The (010) surface plane of Fe6Ga2B [Pnnm, No. 58] was studied in r2SCAN meta-GGA, where its work function equals 4.5 eV. Within r2SCAN meta-GGA, the (012) surface plane of YCoC [Pmmm, No. 47] is found to have a work function of 3.2 eV. The (110) surface plane of CrNi5Zn4 [P4/mmm, No. 123] (thickness t = 3.6 Å) was studied in HSEsol, where its work function equals 4.5 eV. A (010)-oriented film of RhCu5 (≈7-Å-thick layer) was studied in GGA-PBEsol, where its work function equals 4.9 eV.